First-principles data

At the r2SCAN+U level, Na₂CoCl₄ [Pnma] shows a magnetic moment of 0.00 μB per formula unit.
At the B3LYP level, monoclinic WO₂ shows a magnetic moment of 0.00 μB per formula unit.